{"formula": "tetragonal Zr(CN2)2", "sg": "P42/mnm", "xc": "r2SCAN meta-GGA", "cell volume [Å³]": 244.7, "number of atoms in the cell": 14}
{"formula": "hexagonal La2SiI", "sg": "P63/mmc", "xc": "r2SCAN meta-GGA", "volume of the conventional unit cell (8 atoms) [Å³]": 269.3}
{"formula": "orthorhombic SrLa2Ir6Si6", "sg": "Fmmm", "xc": "PET-OMAD-S (machine-learned potential)", "cell volume (Z = 4) [Å³]": 1038}
{"formula": "trigonal Pd2Ga2Al", "sg": "P-3m1", "xc": "PET-OMat-S (machine-learned potential)", "volume of the conventional unit cell (Z = 1) [Å³]": 83.33, "volume per atom [Å³]": 16.67}